Calculated properties

## triclinic NaLiCO3 (0 1 0) surface [P1, No. 1], Na-terminated, with O beneath, from the bulk band edges
DFT (r2SCAN) results
surface ionization potential: 4.94 eV

## tetragonal Sr9Ti4O17 (0 0 1) surface [I4/mmm, No. 139]
DFT (r2SCAN) results
surface ionization potential: 4.04 eV